Computed values

According to r2SCAN meta-GGA, CaSiN2 (Pna2_1) has a bulk modulus of 142 GPa.
According to r2SCAN meta-GGA, Y3FeC2 (Pmmm) has a density of 5.14 g/cm³, a cohesive energy of 5.67 eV/atom and a states at Fermi level of 0.343 per eV per atom.